DFT results

orthorhombic Y4Rh4Si7 in Cmme by DFT-r2SCAN -> magnetic moment per formula unit 0.00 μB
CuFeSe2 in P-42m by MS2 (remark: in its own antiferromagnetic order) -> magnetic moment 0.00 μB/formula unit
tetragonal YC2 by r2SCAN+rVV10 -> magnetic moment per formula unit 0.00 μB
monoclinic Fe2AsSe3 in Pm by DFT-r2SCAN -> magnetic moment 0.00 μB per formula unit
DyCoB4 in Pbam by DFT-r2SCAN (remark: 4f moments left out) -> magnetic moment per formula unit 0.00 μB
tetragonal CuInSnSe4 in I-4 by r2SCAN+rVV10 -> total spin moment per formula unit 0.00 μB
monoclinic TiV2O7 in C2/m by DFT-r2SCAN -> magnetic moment 0.00 μB per formula unit
orthorhombic RuOsSi4 in Cmce by DFT-r2SCAN -> magnetic moment 0.00 μB per formula unit